Simulation summary

Compound; Space group; Theory; Result
MoNiP; Pnma; r2SCAN meta-GGA; "mean Bader charge (Mo) 0.82 e; mean Bader charge (Ni) 0.00 e; mean Bader charge (P) -0.82 e"
Au2PtCa3; #65; r2SCAN meta-GGA; "mean Bader charge (Ca) 1.38 e; mean Bader charge (Pt) -1.59 e; mean Bader charge (Au) -1.28 e"
Rh2YbSiP; #107; r2SCAN meta-GGA; "mean Bader charge (Yb) 1.49 e; mean Bader charge (Rh) -0.66 e; mean Bader charge (Si) 0.72 e; mean Bader charge (P) -0.89 e"
TiSc2Cs2Se6; #12; r2SCAN+rVV10; "mean Bader charge (Cs) 0.80 e; mean Bader charge (Sc) 1.80 e; mean Bader charge (Ti) 1.79 e; mean Bader charge (Se) -1.16 e"
C14H14Cl2HgN2O; #2; r2SCAN+rVV10; "mean Bader charge (N) -1.32 e; mean Bader charge (H) 0.08 e; mean Bader charge (Hg) 0.90 e; mean Bader charge (C) 0.22 e; mean Bader charge (O) -1.17 e; mean Bader charge (Cl) -0.59 e"
OsP3O9; #2; r2SCAN meta-GGA; "mean Bader charge (Os) 1.79 e; mean Bader charge (P) 3.88 e; mean Bader charge (O) -1.49 e"
L12 LuAl3; Pm-3m; r2SCAN meta-GGA; "mean Bader charge (Lu) 1.15 e; mean Bader charge (Al) -0.38 e"
Cr2Tl3LiCl9; #164; r2SCAN+U; "mean Bader charge (Li) 0.92 e; mean Bader charge (Tl) 0.80 e; mean Bader charge (Cr) 1.56 e; mean Bader charge (Cl) -0.72 e"
AuYSi; #71; r2SCAN meta-GGA; "mean Bader charge (Y) 1.81 e; mean Bader charge (Au) -1.48 e; mean Bader charge (Si) -0.32 e"
Ru4Sr3O12; #139; r2SCAN meta-GGA; "mean Bader charge (Sr) 1.64 e; mean Bader charge (Ru) 2.00 e; mean Bader charge (O) -1.07 e"
InRbSiO4; #159; r2SCAN meta-GGA; "mean Bader charge (Rb) 0.88 e; mean Bader charge (In) 1.96 e; mean Bader charge (Si) 3.32 e; mean Bader charge (O) -1.54 e"
InCuHf4N2; #187; r2SCAN meta-GGA; "mean Bader charge (Hf) 1.56 e; mean Bader charge (Cu) -1.33 e; mean Bader charge (In) -0.90 e; mean Bader charge (N) -2.00 e"
Ga3InSc4; #25; r2SCAN meta-GGA; "mean Bader charge (Sc) 1.49 e; mean Bader charge (In) -1.47 e; mean Bader charge (Ga) -1.50 e"
ZnC4N2S4O8F12 (zinc bis(trifluoromethanesulfonyl)imide); #14; r2SCAN+rVV10; "mean Bader charge (Zn) 1.50 e; mean Bader charge (C) 1.93 e; mean Bader charge (N) -1.80 e; mean Bader charge (S) 3.28 e; mean Bader charge (O) -1.36 e; mean Bader charge (F) -0.66 e"
HfTiMn2; P4/mmm; r2SCAN meta-GGA; "mean Bader charge (Hf) 0.90 e; mean Bader charge (Ti) 1.00 e; mean Bader charge (Mn) -0.95 e"
InTl3Se2; #12; r2SCAN+rVV10; "mean Bader charge (Tl) 0.41 e; mean Bader charge (In) 0.53 e; mean Bader charge (Se) -0.89 e"
Nb3TaSe6; #182; r2SCAN meta-GGA; "mean Bader charge (Ta) 1.52 e; mean Bader charge (Nb) 1.34 e; mean Bader charge (Se) -0.92 e"
Ag2La4N; #11; r2SCAN meta-GGA; "mean Bader charge (La) 1.27 e; mean Bader charge (Ag) -1.68 e; mean Bader charge (N) -1.74 e"
GaIn3Sr2; #8; r2SCAN meta-GGA; "mean Bader charge (Sr) 1.32 e; mean Bader charge (In) -0.65 e; mean Bader charge (Ga) -0.69 e"
InNi4La2Ge3; #115; r2SCAN meta-GGA; "mean Bader charge (La) 1.54 e; mean Bader charge (Ni) -0.45 e; mean Bader charge (In) 0.12 e; mean Bader charge (Ge) -0.46 e"
AlGaPt2La; #119; r2SCAN meta-GGA; "mean Bader charge (La) 1.68 e; mean Bader charge (Pt) -2.00 e; mean Bader charge (Ga) 0.47 e; mean Bader charge (Al) 1.85 e"
SnInIrBa; #160; r2SCAN meta-GGA; "mean Bader charge (Ba) 1.23 e; mean Bader charge (Ir) -1.38 e; mean Bader charge (In) 0.08 e; mean Bader charge (Sn) 0.07 e"
Zn2Pt5Hf; #139; r2SCAN meta-GGA; "mean Bader charge (Hf) 2.01 e; mean Bader charge (Pt) -0.66 e; mean Bader charge (Zn) 0.63 e"
InK2P2S7; #12; r2SCAN+rVV10; "mean Bader charge (K) 0.85 e; mean Bader charge (In) 1.45 e; mean Bader charge (P) 1.50 e; mean Bader charge (S) -0.88 e"
Zr4InSiC2; P-6m2; r2SCAN meta-GGA; "mean Bader charge (Zr) 1.64 e; mean Bader charge (In) -0.96 e; mean Bader charge (Si) -1.21 e; mean Bader charge (C) -2.19 e"
GaHSe; #8; r2SCAN+rVV10; "mean Bader charge (Ga) 0.73 e; mean Bader charge (H) -0.01 e; mean Bader charge (Se) -0.73 e"
Y3SiTe2; #15; r2SCAN+rVV10; "mean Bader charge (Y) 1.70 e; mean Bader charge (Si) -2.18 e; mean Bader charge (Te) -1.46 e"
3R-CuLaO2; -; r2SCAN meta-GGA; "mean Bader charge (La) 2.14 e; mean Bader charge (Cu) 0.51 e; mean Bader charge (O) -1.33 e"
ReCsCl2F6; #14; r2SCAN meta-GGA; "mean Bader charge (Cs) 0.94 e; mean Bader charge (Re) 2.92 e; mean Bader charge (Cl) 0.01 e; mean Bader charge (F) -0.65 e"
β-AuTi3; #223; r2SCAN meta-GGA; "mean Bader charge (Ti) 0.84 e; mean Bader charge (Au) -2.53 e"
Co3(AsO4)2 (cobalt(II) arsenate); #14; r2SCAN+U; "mean Bader charge (Co) 1.46 e; mean Bader charge (As) 2.82 e; mean Bader charge (O) -1.25 e"
PdCu2F8; #14; r2SCAN+U; "mean Bader charge (Cu) 1.47 e; mean Bader charge (Pd) 1.91 e; mean Bader charge (F) -0.61 e"